Q: What does r²SCAN+rVV10 give for La<sub>8</sub>IrAs<sub>3</sub>Te<sub>4</sub> (R-3m)?
A: The cell volume V (hexagonal axes, Z = 3) is 1510 Å³.

Q: What does r²SCAN+rVV10 give for SnO<sub>2</sub> (P2<sub>1</sub>/c)?
A: The cell volume V (Z = 8) is 285.1 Å³ and the volume per atom is 11.88 Å³.

Q: What does DFT (r2SCAN) give for TiPdZnAl (F-43m)?
A: The cell volume V is 237.3 Å³, the number of atoms in the cell is 16 and the volume per atom is 14.83 Å³.

Task: estimate the hybrid DFT (HSE06) result for PbBeGeO4 (I-4).
Answer: cell volume V (Z = 2) 190.4 Å³

Q: What does PET-OMat-S (machine-learned potential) give for Nb<sub>5</sub>Ni (P4/mmm)?
A: The cell volume V is 102.6 Å³ and the number of formula units Z is 1.

Q: What does r²SCAN+rVV10 give for LiBeAl3(NO2)F13 (R3m)?
A: The cell volume V (hexagonal axes, 63 atoms) is 1028 Å³.

Task: estimate the DFT (PBE) result for Ge<sub>2</sub>Bi<sub>2</sub>Te<sub>5</sub> (Cm).
Answer: cell volume V 608.5 Å³, number of formula units Z 2 and volume per atom 33.80 Å³

Q: What does DFT (PBE) give for AlIn (P4/mmm)?
A: The cell volume V (2 atoms) is 44.66 Å³.

Q: What does LAK give for ZrNiSi<sub>2</sub> (P4/mmm)?
A: The cell volume V is 58.90 Å³, the number of atoms in the cell is 4 and the volume per atom is 14.73 Å³.

Task: estimate the DFT (r2SCAN) result for chalcopyrite BeGeN<sub>2</sub>.
Answer: cell volume V 147.6 Å³ and number of atoms in the cell 16

Task: estimate the DFT (r2SCAN) result for Mg<sub>7</sub>NbBe<sub>8</sub>Si<sub>16</sub>P<sub>32</sub> (I-4).
Answer: cell volume V 2401 Å³, number of formula units Z 2 and volume per atom 18.76 Å³

Q: What does DFT (r2SCAN) give for CrRhP (P-62m)?
A: The cell volume V (9 atoms) is 121.3 Å³ and the volume per atom is 13.48 Å³.

Task: estimate the MACE-MPA-0 (machine-learned potential) result for LuYO3 (P21/m).
Answer: cell volume V 166.3 Å³ and number of atoms in the cell 10

Task: estimate the DFT (PBEsol) result for Rb<sub>5</sub>CuAs<sub>2</sub> (R-3m).
Answer: cell volume V (hexagonal axes, 24 atoms) 811.3 Å³

Q: What does hybrid DFT (HSE06) give for CdZn<sub>4</sub>Se<sub>4</sub>Te (Imm2)?
A: The cell volume V is 507.2 Å³, the number of formula units Z is 2 and the volume per atom is 25.36 Å³.

Task: estimate the r²SCAN+rVV10 result for K<sub>2</sub>Ge<sub>2</sub>Te<sub>3</sub> (P2<sub>1</sub>3).
Answer: cell volume V 959.0 Å³ and number of atoms in the cell 28